Computed values

According to DFT (r2SCAN), SrAg₂Sn₂ in P4/nmm has a unit cell volume (10 atoms) of 255.0 Å³ and a volume per atom of 25.50 Å³.